Simulation summary

Compound & Space group & Functional & Result \\
\hline
CCo7O24P6 & P-1, no. 2 & r2SCAN+U & mean Li half-cell voltage on discharge to 1.5 V 2.77 V; specific capacity Q for Li at potentials ≥ 1.5 V 485 mAh/g; volume change on Li uptake down to 1.5 V 30 %; maximum relative contribution of cobalt reduction to the capacity 78 % \\
AlF7Sn & Imma, no. 74 & r2SCAN & mean Li half-cell voltage on discharge to 1.5 V 3.13 V; specific capacity Q for Li at potentials ≥ 1.5 V 385 mAh/g; volume change on Li uptake down to 1.5 V 16 % \\